CsPb2PdBr8 (P-1) by r2SCAN+rVV10 shifted to the HSE06 gap → calculated onset above band gap 0.13 eV, onset of direct absorption at 10 per μm 1.50 eV, direct absorption at 589 nm 12 per μm, efficiency of an ideal solar cell 0.5 μm thick by direct absorption 24.4 %
AgTeSe (P1) by r2SCAN+rVV10 shifted to the HSE06 gap → calculated onset above band gap 0.16 eV, onset of direct absorption at 10 per μm 1.57 eV, direct absorption at 589 nm 22 per μm, efficiency of an ideal solar cell 0.5 μm thick by direct absorption 22.1 %
Na2In2SnSe6 (C2/m) by r2SCAN+rVV10 shifted to the HSE06 gap → calculated onset above band gap 0.55 eV, onset of direct absorption at 10 per μm 3.08 eV, direct absorption at 589 nm 0.94 per μm, efficiency of an ideal solar cell 0.5 μm thick by direct absorption 14.9 %
RbHgAuSe2 (P2/c) by r2SCAN+rVV10 shifted to the HSE06 gap → calculated onset above band gap 0.63 eV, onset of direct absorption at 10 per μm 2.84 eV, direct absorption at 589 nm 0.00 per μm, efficiency of an ideal solar cell 0.5 μm thick by direct absorption 7.7 %
Bi2ZnO6 (P-31m) by r2SCAN shifted to the HSE06 gap → calculated onset above band gap 0.02 eV, onset of direct absorption at 10 per μm 3.22 eV, direct absorption at 589 nm 6.2 per μm, efficiency of an ideal solar cell 0.5 μm thick by direct absorption 31.8 %
Pb3Bi2O8 (C2/m) by r2SCAN shifted to the HSE06 gap → calculated onset above band gap 0.13 eV, onset of direct absorption at 10 per μm 2.93 eV, direct absorption at 589 nm 0.00 per μm, efficiency of an ideal solar cell 0.5 μm thick by direct absorption 12.2 %
Ca2CoVO6 (P21/m) by r2SCAN+U shifted to the HSE06 gap → calculated onset above band gap 0.26 eV, onset of direct absorption at 10 per μm 2.88 eV, direct absorption at 589 nm 0.00 per μm, efficiency of an ideal solar cell 0.5 μm thick by direct absorption 6.9 %
Cu2CoGeSe4 (I-42m) by r2SCAN shifted to the HSE06 gap → calculated onset above band gap 0.18 eV, onset of direct absorption at 10 per μm 1.66 eV, direct absorption at 589 nm 36 per μm, efficiency of an ideal solar cell 0.5 μm thick by direct absorption 28.1 %
C10H9BrO2 (P-1) by r2SCAN+rVV10 shifted to the HSE06 gap → calculated onset above band gap 0.07 eV, onset of direct absorption at 10 per μm 2.92 eV, direct absorption at 589 nm 0.00 per μm, efficiency of an ideal solar cell 0.5 μm thick by direct absorption 5.8 %
LiAgFeBr5 (C2/c) by r2SCAN+U+rVV10 shifted to the HSE06 gap → calculated onset above band gap 0.04 eV, onset of direct absorption at 10 per μm 2.65 eV, direct absorption at 589 nm 0.00 per μm, efficiency of an ideal solar cell 0.5 μm thick by direct absorption 11.3 %
WOI3 (P42/mnm) by r2SCAN+U+rVV10 shifted to the HSE06 gap → calculated onset above band gap 0.00 eV, onset of direct absorption at 10 per μm 1.56 eV, direct absorption at 589 nm 24 per μm, efficiency of an ideal solar cell 0.5 μm thick by direct absorption 33.2 %
RbLiHgTe2 (I-4m2) by r2SCAN+rVV10 shifted to the HSE06 gap → calculated onset above band gap 0.09 eV, onset of direct absorption at 10 per μm 2.37 eV, direct absorption at 589 nm 6.3 per μm, efficiency of an ideal solar cell 0.5 μm thick by direct absorption 30.1 %
Ac2PH2Br (P-3m1) by r2SCAN shifted to the HSE06 gap → calculated onset above band gap 0.40 eV, onset of direct absorption at 10 per μm 2.90 eV, direct absorption at 589 nm 0.00 per μm, efficiency of an ideal solar cell 0.5 μm thick by direct absorption 9.5 %
SrZrN2 (P4/nmm) by r2SCAN shifted to the HSE06 gap → calculated onset above band gap 0.00 eV, onset of direct absorption at 10 per μm 3.60 eV, direct absorption at 589 nm 0.00 per μm, efficiency of an ideal solar cell 0.5 μm thick by direct absorption 15.8 %
MnCr3(PO4)6 (P1) by r2SCAN+U shifted to the HSE06 gap → calculated onset above band gap 0.01 eV, onset of direct absorption at 10 per μm 1.18 eV, direct absorption at 589 nm 32 per μm, efficiency of an ideal solar cell 0.5 μm thick by direct absorption 33.0 %
Ag2BiInS4 (Pmn21) by r2SCAN+rVV10 shifted to the HSE06 gap → calculated onset above band gap 0.40 eV, onset of direct absorption at 10 per μm 2.69 eV, direct absorption at 589 nm 0.00 per μm, efficiency of an ideal solar cell 0.5 μm thick by direct absorption 13.4 %